Computed values

| Crystal | Symmetry | System | Theory | Seebeck coefficient at 900 K (doping 1e+18 per cm³) [μV/K] | Seebeck coefficient at 900 K (doping 1e+19 per cm³) [μV/K] | Seebeck coefficient at 900 K (doping 1e+20 per cm³) [μV/K] | Seebeck coefficient at 900 K (doping 1e+21 per cm³) [μV/K] |
|---|---|---|---|---|---|---|---|
| nordenskiöldine (CaSn(BO3)2) | - | CB electrons | HSE06+SOC | -606 | -409 | -220 | -81 |
| antifluorite Li2Te | Fm-3m | electrons | r2SCAN+SOC | -603 | -406 | -215 | -71 |